UCo2Ni2In in C2221
functional: SevenNet-0 (machine-learned potential)
transverse speed of sound in a polycrystal: 1.508 km/s
elastic Debye temperature: 210.2 K